DFT results

- CuPt-ordered In2PAs: PBE+SOC volume of the unit cell (hexagonal axes) 335.8 Å³, number of formula units Z 3
- SiSe2 (I-42d): DFT (LDA) volume of the unit cell (Z = 4) 291.7 Å³
- Cu3AsSe4 (P-43m): DFT (LDA) volume of the unit cell (8 atoms) 162.6 Å³
- LiTlUS3 (Cmcm): DFT (r2SCAN) volume of the unit cell (Z = 4) 595.7 Å³, volume per atom 24.82 Å³